{"compound": "Li2PdPbO4", "space_group": "I-4m2", "method": "DFT (PBE)", "unit cell volume [Å³]": 189.0, "number of formula units Z": 2, "volume per atom [Å³]": 11.81}
{"compound": "LaPO4", "space_group": "Cmcm", "method": "DFT (PBE)", "unit cell volume (Z = 4) [Å³]": 289.5}
{"compound": "Y5SbBi4", "space_group": "I4/m", "method": "MACE-MPA-0 (machine-learned potential)", "cell volume V [Å³]": 632.1, "number of formula units Z": 2}
{"compound": "chalcopyrite CuInSe2", "space_group": "I-42d", "method": "r2SCAN+rVV10", "volume of the unit cell [Å³]": 387.4, "number of atoms in the cell": 16}
{"compound": "InHgAsS3", "space_group": "Cc", "method": "DFT (PBE)", "unit-cell volume (24 atoms) [Å³]": 637.5}
{"compound": "MgCoTi4O8", "space_group": "F-43m", "method": "DFT (PBEsol)", "conventional cell volume (56 atoms) [Å³]": 591.6}
{"compound": "CdPbGePAs", "space_group": "P1", "method": "PET-OMAD-S (machine-learned potential)", "unit-cell volume (Z = 1) [Å³]": 121.3}
{"compound": "Ag2HgSiTe4", "space_group": "I-42m", "method": "hybrid DFT (HSE06)", "unit cell volume [Å³]": 506.4, "number of atoms in the cell": 16}
{"compound": "cubic WO3", "method": "hybrid DFT (HSE06)", "volume of the unit cell (Z = 1) [Å³]": 54.43, "volume per atom [Å³]": 13.61}
{"compound": "UCuSn", "space_group": "P63/mmc", "method": "DFT (r2SCAN)", "unit cell volume (Z = 2) [Å³]": 120.9}
{"compound": "MnFe2Ni3", "space_group": "P4/mmm", "method": "PET-OMat-S (machine-learned potential)", "unit cell volume (Z = 1) [Å³]": 67.86}
{"compound": "MgScInZn", "space_group": "Pmmm", "method": "DFT (r2SCAN)", "cell volume (4 atoms) [Å³]": 79.86}
{"compound": "LaLu3Cr6O24", "space_group": "P-1", "method": "DFT (r2SCAN)", "unit cell volume [Å³]": 1248, "number of atoms in the cell": 68, "volume per atom [Å³]": 18.35}
{"compound": "Mo3Ru", "space_group": "Pm-3n", "method": "HSEsol+SOC", "cell volume (Z = 2) [Å³]": 117.7}
{"compound": "TaWRu3Co3", "space_group": "P4mm", "method": "rSCAN", "unit cell volume [Å³]": 103.4, "number of atoms in the cell": 8}
{"compound": "Zr2SnO5", "space_group": "P-1", "method": "r2SCAN+rVV10", "unit cell volume [Å³]": 431.4, "number of atoms in the cell": 32}